According to r2SCAN+rVV10, La4PTe2Se (P2/m) has a reflectance (450 nm) of 23 %, a reflectance (550 nm) of 19 %, a reflectance (633 nm) of 11 % and a reflectance (650 nm) of 11 %.
According to r²SCAN, orthorhombic Ca3Ni6Sb4As2 (Immm, orthorhombic) has a reflectance (450 nm) of 35 %, a reflectance (550 nm) of 49 %, a reflectance (633 nm) of 50 % and a reflectance (650 nm) of 50 %.